SiH₃Br (No. 36)
functional: MACE-MPA-0+D3(BJ) (machine-learned potential)
cell volume V (Z = 4): 342.6 Å³
volume per atom: 17.13 Å³

CsNa2As (Fm-3m)
functional: GGA-PBEsol
cell volume V: 450.2 Å³
number of atoms in the cell: 16
volume per atom: 28.14 Å³

InGa3Al2As6 (P3m1)
functional: r²SCAN
cell volume V (Z = 1): 284.6 Å³

V2Tc (Cmmm)
functional: r²SCAN
cell volume V: 161.0 Å³
number of formula units Z: 4